Calculated properties

Within MS-PBEl, YMn2Al2C (space group P4/mmm) (remark: doubtful) is found to have a cell volume (Z = 1) of 85.95 Å³.